DFT results

With vdW-DF-C09, we obtain for Ba2STe [P4/mmm] a volume of the conventional unit cell of 148.1 Å³, a number of atoms in the cell of 4 and a volume per atom of 37.03 Å³.

With MACE-MPA-0 (machine-learned potential), we obtain for orthorhombic niobium zirconium titanium silicide NbZrTi2Si8 [#38] a cell volume V of 361.7 Å³ and a number of formula units Z of 2.

With DFT (PBE), we obtain for double perovskite Sr2AlSbO6 a conventional cell volume (Z = 4) of 484.8 Å³.

With hybrid DFT (HSE06), we obtain for orthorhombic intermetallic FeRuAl6 [#31] a cell volume V (16 atoms) of 257.3 Å³.

Calculations on hexagonal magnesium manganese telluride MgMn4Te5 [#194] with r2SCAN+rVV10 yield a conventional cell volume of 491.0 Å³ and a number of atoms in the cell of 20.

With DFT (PBE), we obtain for tetragonal lead calcium ruthenium oxide PbCaRu2O6 [#121] a cell volume V (Z = 2) of 243.4 Å³ and a volume per atom of 12.17 Å³.

With DFT (r2SCAN), we obtain for tetragonal lutetium rhenium nitride LuReN2 [#122] a cell volume V of 203.2 Å³ and a number of atoms in the cell of 16.

Calculations on tetragonal Li3BrI2 [#139] with PET-MAD-S 1.6 (machine-learned potential) yield a unit cell volume of 300.4 Å³ and a number of atoms in the cell of 12.